crystal; theory; remark; result
RbDyO₂(10-11) with a BeTe(110) overlayer; r2SCAN+rVV10 with HSE06 band edges; 4f levels left out; "ΔEv (BeTe relative to RbDyO₂) 1.76 eV; ΔEc (BeTe relative to RbDyO₂) -0.89 eV"
MgGeP₂(001) with a CdGeAs₂(100) overlayer; r2SCAN+rVV10 with HSE06 band edges; not checked against measurements; "ΔEv (CdGeAs₂ relative to MgGeP₂) 0.74 eV; ΔEc (CdGeAs₂ relative to MgGeP₂) -0.90 eV"
I-42d AgInSe2(110) on P42/mnm GeO2(100); r2SCAN+rVV10 with HSE06 band edges; -; "ΔEv (AgInSe₂ relative to GeO₂) 2.90 eV; ΔEc (AgInSe₂ relative to GeO₂) 0.0328 eV"
SnSe(100) (Pnma) with an YCuS₂(100) overlayer, coincidence cell 2; r2SCAN+rVV10 with HSE06 band edges; -; "ΔEv (YCuS₂ relative to SnSe) -0.947 eV; ΔEc (YCuS₂ relative to SnSe) 0.722 eV"
PbCl₂(001) with a RbErO₂(10-14) overlayer; r2SCAN+rVV10 with HSE06 band edges; 4f levels left out; "ΔEv (RbErO₂ relative to PbCl₂) 0.974 eV; ΔEc (RbErO₂ relative to PbCl₂) 1.80 eV"
Si(110) with an AgAlS₂(110) overlayer, coincidence cell 2; r2SCAN+rVV10; this method missed its lab check; "ΔEv (AgAlS₂ relative to Si) -1.36 eV; ΔEc (AgAlS₂ relative to Si) 0.42 eV"
tetragonal BaTiO₃(210) with a SnO(001) overlayer; r2SCAN+rVV10 with HSE06 band edges; -; "ΔEv (SnO relative to BaTiO₃) 3.03 eV; ΔEc (SnO relative to BaTiO₃) -0.0159 eV"
AlInN₂(010) [wurtzite (10-10)] with a KH(100) overlayer, coincidence cell 3; r2SCAN+rVV10 with HSE06 band edges; -; "ΔEv (KH relative to AlInN₂) -0.819 eV; ΔEc (KH relative to AlInN₂) 1.17 eV"
KHgF₃(100) with a NaI(100) overlayer, coincidence cell 4; r2SCAN+rVV10 with HSE06 band edges; -; "ΔEv (NaI relative to KHgF₃) 0.104 eV; ΔEc (NaI relative to KHgF₃) 2.41 eV"
Ba₃P₄(010) with a SrCO₃(001) overlayer; r2SCAN+rVV10 with HSE06 band edges; -; "ΔEv (SrCO₃ relative to Ba₃P₄) -4.02 eV; ΔEc (SrCO₃ relative to Ba₃P₄) 1.31 eV"
Pmc21 AlInN2(010) [wurtzite (10-10)] on P63mc AlN(11-20); r2SCAN+rVV10 with HSE06 band edges; -; "ΔEv (AlInN₂ relative to AlN) 0.94 eV; ΔEc (AlInN₂ relative to AlN) -2.19 eV"
BaSnO₃(100) with a MnO₂(100) overlayer; r2SCAN+rVV10 with HSE06 band edges; -; "ΔEv (MnO₂ relative to BaSnO₃) 0.166 eV; ΔEc (MnO₂ relative to BaSnO₃) -0.644 eV"
CaCN₂(01-12) with a ZnSe(100) overlayer; r2SCAN+rVV10 with HSE06 band edges; -; "ΔEv (ZnSe relative to CaCN₂) 1.22 eV; ΔEc (ZnSe relative to CaCN₂) -1.29 eV"
AgCd₂GaS₄(110) with an Ag₃AsS₄(110) overlayer; r2SCAN+rVV10 with HSE06 band edges; -; "ΔEv (Ag₃AsS₄ relative to AgCd₂GaS₄) 0.14 eV; ΔEc (Ag₃AsS₄ relative to AgCd₂GaS₄) -0.49 eV"
ZnSe₂(110) with an YF₃(010) overlayer; r2SCAN+rVV10 with HSE06 band edges; -; "ΔEv (YF₃ relative to ZnSe₂) -4.96 eV; ΔEc (YF₃ relative to ZnSe₂) 3.70 eV"
ZnTe(110) with a CdZnTe₂(112) [zincblende (110)] overlayer; r2SCAN+rVV10 with HSE06 band edges; -; "ΔEv (CdZnTe₂ relative to ZnTe) 0.0293 eV; ΔEc (CdZnTe₂ relative to ZnTe) -0.475 eV"
Fm-3m GeTe(100) on Fm-3m AgCl(100); r2SCAN+rVV10 with HSE06 band edges; -; "ΔEv (GeTe relative to AgCl) 1.20 eV; ΔEc (GeTe relative to AgCl) -0.88 eV"
SrF₂(110) with a RbErS₂(10-14) overlayer, coincidence cell 2; r2SCAN+rVV10 with HSE06 band edges; 4f levels left out; "ΔEv (RbErS₂ relative to SrF₂) 4.81 eV; ΔEc (RbErS₂ relative to SrF₂) -1.10 eV"
BiGaO₃(001) with a ZnGeN₂(010) overlayer; r2SCAN+rVV10 with HSE06 band edges; -; "ΔEv (ZnGeN₂ relative to BiGaO₃) -0.31 eV; ΔEc (ZnGeN₂ relative to BiGaO₃) 0.01 eV"
CuGaS₂(101) with a CuAlS₂(101) overlayer, coincidence cell 3; r2SCAN+rVV10; this method missed its lab check; "ΔEv (CuAlS₂ relative to CuGaS₂) -0.21 eV; ΔEc (CuAlS₂ relative to CuGaS₂) 0.75 eV"
ZnSnAs₂(101) with a hexagonal Si₃N₄(11-20) overlayer; r2SCAN+rVV10 with HSE06 band edges; -; "ΔEv (Si₃N₄ relative to ZnSnAs₂) -0.94 eV; ΔEc (Si₃N₄ relative to ZnSnAs₂) 4.21 eV"
Nb₂O₅(100) with an AlPO₄(0001) overlayer, coincidence cell 2; r2SCAN+rVV10 with HSE06 band edges; -; "ΔEv (AlPO₄ relative to Nb₂O₅) -0.425 eV; ΔEc (AlPO₄ relative to Nb₂O₅) 3.31 eV"
Ibam Ba2ZnAs2(010) on Fm-3m PbS(100); r2SCAN+rVV10 with HSE06 band edges; -; ΔEv (Ba₂ZnAs₂ relative to PbS) 0.34 eV
Zr₃GeO₈(101) with a FeP₂(001) overlayer; r2SCAN+rVV10 with HSE06 band edges; -; "ΔEv (FeP₂ relative to Zr₃GeO₈) 3.03 eV; ΔEc (FeP₂ relative to Zr₃GeO₈) -1.07 eV"
SrSnO₃(010) with a SrO₂(001) overlayer; r2SCAN+rVV10 with HSE06 band edges; -; "ΔEv (SrO₂ relative to SrSnO₃) 0.598 eV; ΔEc (SrO₂ relative to SrSnO₃) 1.73 eV"
GaAs(110) with a CuGaSe₂(110) overlayer; r2SCAN+rVV10 with HSE06 band edges; -; ΔEv (CuGaSe₂ relative to GaAs) -0.31 eV
Ag₂GeS₃(100) with a monoclinic ZrO₂(11-1) overlayer; r2SCAN+rVV10 with HSE06 band edges; -; "ΔEv (ZrO₂ relative to Ag₂GeS₃) -1.95 eV; ΔEc (ZrO₂ relative to Ag₂GeS₃) 1.63 eV"
t-HfO₂(001) with a LiH(100) overlayer; r2SCAN+rVV10 with HSE06 band edges; -; "ΔEv (LiH relative to HfO₂) 2.42 eV; ΔEc (LiH relative to HfO₂) 0.07 eV"
Sc₂O₂S(0001) with a LaSeF(10-10) overlayer; r2SCAN+rVV10 with HSE06 band edges; -; "ΔEv (LaSeF relative to Sc₂O₂S) 0.430 eV; ΔEc (LaSeF relative to Sc₂O₂S) -0.365 eV"
Cr₂O₃(01-12) with a ScAl₃N₄(010) [wurtzite (11-20)] overlayer; r2SCAN+rVV10 with HSE06 band edges; -; "ΔEv (ScAl₃N₄ relative to Cr₂O₃) 0.130 eV; ΔEc (ScAl₃N₄ relative to Cr₂O₃) 0.625 eV"
cubic LaAlO₃(100) with a Sc₄C₃(100) overlayer, coincidence cell 2; r2SCAN+rVV10 with HSE06 band edges; -; "ΔEv (Sc₄C₃ relative to LaAlO₃) 3.84 eV; ΔEc (Sc₄C₃ relative to LaAlO₃) -0.0621 eV"
HfSe₂(0001) with a Mg₂Ge(111) overlayer; r2SCAN+rVV10 with HSE06 band edges; -; "ΔEv (Mg₂Ge relative to HfSe₂) 0.86 eV; ΔEc (Mg₂Ge relative to HfSe₂) 0.28 eV"